Calculated properties

AlGe₂Sb (I-42d) / r²SCAN+rVV10 / shear modulus 38 GPa / Young's modulus 94 GPa
K₂HfI₂Br₄ (I4/mmm) / HSE06 / theoretical least direct gap 3.67 eV / theoretical band gap with spin-orbit coupling 3.38 eV / theoretical least direct gap with spin-orbit coupling 3.38 eV
orthorhombic Ag₃Sn (021)/trigonal SnS₂ (0001) Schottky contact / r²SCAN+rVV10 with HSE06 band edges (remark: this method failed a lab check: a barrier's change between two metals on one substrate) / electron barrier 0.24 eV / hole barrier 2.04 eV
Li₈Sb₂Te (I4/mmm) / HSE06 / theoretical band gap 1.5 eV
BaPt(SO₄)₂ (C2/m), holes / HSE06 + spin-orbit coupling (remark: The holes are so heavy that they may hop rather than move in bands, which the calculation assumes) / highest power factor over relaxation time (300 K) 10 ×10¹⁰ W/(m K² s) / highest power factor over relaxation time (600 K) 10 ×10¹⁰ W/(m K² s) / highest power factor over relaxation time (900 K) 9.7 ×10¹⁰ W/(m K² s)
La2IrZn (Amm2) / r2SCAN / states at the Fermi level 0.73 per eV per atom
Ti2SnO6 (P-31m) / HSE06 / volume 11 Å³/atom
BaMgCuAs2 (I-4m2) / r2SCAN / shear modulus 23.5 GPa / Young's modulus 61.2 GPa / Poisson ratio 0.30 / density 5.40 g/cm³ / hydrostatic bulk modulus 50.1 GPa / universal anisotropy index 1.3
Li₃AlSb₂ (Ibam) / r2SCAN / field gradient Vzz (Al) 0.64 ×10²¹ V/m² / field gradient's asymmetry (Al) 0.11 / quadrupole coupling size (Al) 2.26 MHz / highest NQR line (Al) 0.677 MHz / field gradient Vzz (Sb) -14.0 ×10²¹ V/m² / field gradient's asymmetry (Sb) 0.19
BaRhIrGa₂ (P4/nmm) / r2SCAN / interband ε2 (3 eV) 11 / interband ε2 (5 eV) 5.3
Sc4AlN5 (I4/m) / LDA (remark: doubtful: it includes the strain energy of another functional's geometry) / energy of formation -2.1 eV/atom
Rb₃Mg₂SnF₉ (P-3m1) / r2SCAN / nearest neighbours (Mg–F) 1.99 Å / nearest neighbours (Sn–F) 2.35 Å / nearest neighbours (Rb–F) 2.95 Å
C₁₆H₁₆O₅ (P2₁) / r²SCAN+rVV10 / volume 9 Å³/atom
RhCu₂Al₄ (Cmmm) / HSE06 / density of states within about 0.2 eV of the Fermi level 0.199 states/eV per atom
Ba₂AuSn (P4/mmm) / r2SCAN / elastic constant (C11) 46.6 GPa / elastic constant (C12) 22.1 GPa / elastic constant (C13) 22.9 GPa / elastic constant (C33) 61.4 GPa / elastic constant (C44) 18.4 GPa / elastic constant (C66) 19.5 GPa
4H-silicon carbide, gallium replacing silicon next to titanium replacing silicon / HSE06 / binding energy (positive if they attract) (Fermi level at the valence band's top) 0.03 eV / binding energy (positive if they attract) (Fermi level at mid-gap) 0.07 eV / binding energy (positive if they attract) (Fermi level at the conduction band's bottom) -0.05 eV / binding energy (positive if they attract) (between neutral defects) 0.03 eV